| Compound | Symmetry | Case | Functional | Frequency below which phonons contribute 50% of κ_L [cm^-1] | Frequency below which phonons contribute 90% of κ_L [cm^-1] |
|---|---|---|---|---|---|
| monoclinic MnAgO2 | C2/m | calculated at 600 K | r2SCAN+U | 90 | 283 |
| tetragonal vanadium dioxide | I4/m | calculated at 300 K | r2SCAN+U | 71 | 224 |
| monoclinic AgZn3C4O12 | C2 | calculated at 600 K | DFT-r2SCAN | 52 | 176 |
| CoBr2 | P-3m1 | at 300 K | r2SCAN+U+rVV10 | 57 | 115 |